Calculated properties

compound & space group & theory & remark & result \\
\hline
Lu5C & R-3m & DFT-PBEsol & - & unit cell volume (hexagonal axes, Z = 3) 428.9 Å³ \\
Ag5Si & Amm2 & DFT-r2SCAN & - & volume of the conventional unit cell (12 atoms) 203.0 Å³; volume per atom 16.92 Å³ \\
copper mercury iodide & No. 111 & PBE+D3(BJ) & - & volume of the conventional unit cell 230.3 Å³; number of formula units Z 1 \\
YGa6 & Pm-3m & WC & - & volume of the conventional unit cell 203.3 Å³; number of formula units Z 1 \\
YMn2Zn & R3m & DFT-PBEsol & - & conventional cell volume (hexagonal axes) 198.7 Å³; number of formula units Z 3 \\
TaHfGaO$_{6}$ & No. 149 & r²SCAN+rVV10 & - & unit cell volume 99.18 Å³; number of formula units Z 1 \\
Pb$_{2}$Ba$_{3}$Cl$_{10}$ & No. 62 & r²SCAN+rVV10 & - & unit cell volume (60 atoms) 1661 Å³ \\
Ba$_{3}$S$_{2}$Te & No. 164 & PBEsol+D3(BJ) & - & volume of the unit cell 202.6 Å³; number of atoms in the cell 6; volume per atom 33.77 Å³ \\
V2O5 & Cmm2 & DFT-r2SCAN & - & unit-cell volume 175.3 Å³; number of atoms in the cell 14 \\
TiNi2Ga & P4/mmm & DFT-PBEsol & - & unit cell volume (Z = 1) 50.32 Å³; volume per atom 12.58 Å³ \\
Nb2WC2 & R3m & PET-OMat-S (machine-learned potential) & - & unit cell volume (hexagonal axes, 15 atoms) 190.0 Å³ \\
Fe$_{3}$CrZr$_{2}$ & No. 166 & DFT-HSE06 & not the ground state; doubtful & cell volume V (hexagonal axes) 300.1 Å³; number of formula units Z 3; volume per atom 16.67 Å³ \\
NiBa$_{3}$O$_{4}$ & No. 167 & rigid-ion Morse (force field) & - & cell volume (hexagonal axes) 909.2 Å³; number of formula units Z 6 \\
Al$_{2}$LiNaSe$_{4}$ & No. 20 & DFT-PBEsol & - & volume of the conventional unit cell 804.6 Å³; number of formula units Z 4; volume per atom 25.14 Å³ \\
MoPtPdCu & F-43m & DFT-PBEsol & - & volume of the unit cell 229.1 Å³; number of formula units Z 4 \\
β-Sn3N4 & P63/m & DFT-PBEsol & - & unit cell volume 232.1 Å³; number of atoms in the cell 14 \\
CrMgTeO$_{6}$ & No. 149 & HSEsol & - & cell volume 94.82 Å³; number of atoms in the cell 9; volume per atom 10.54 Å³ \\
ZnSr$_{3}$N & No. 221 & DFT-r2SCAN & - & volume of the unit cell 143.4 Å³; number of formula units Z 1 \\
NiCo2Ir2ZnGa2 & P4mm & BEEF-vdW & - & volume of the unit cell (Z = 1) 103.5 Å³ \\
AlBaGeH & No. 156 & DFT-r2SCAN & - & unit-cell volume (4 atoms) 86.12 Å³ \\
InK$_{2}$I$_{5}$ & No. 5 & CAM-B3LYP+SOC & - & unit-cell volume 842.8 Å³; number of atoms in the cell 16; volume per atom 52.68 Å³ \\
SnAuBaGe$_{2}$ & No. 107 & DFT-PBEsol & - & cell volume V (Z = 2) 240.5 Å³; volume per atom 24.05 Å³ \\
Hf$_{12}$HgTl$_{2}$Pb$_{4}$B$_{6}$Bi$_{3}$ & No. 187 & r²SCAN+rVV10 & - & volume of the unit cell 581.8 Å³; number of formula units Z 1 \\
magnesium germanium nitride & No. 122 & DFT (LDA) & - & unit cell volume 183.4 Å³; number of formula units Z 4; volume per atom 11.46 Å³ \\